compound  space group  method  Vzz(Sn) [×10²¹ V/m²]  (Vxx − Vyy)/Vzz at the Sn site
(NH4)2SnP4O13  P-1  r2SCAN+rVV10  4.84  0.21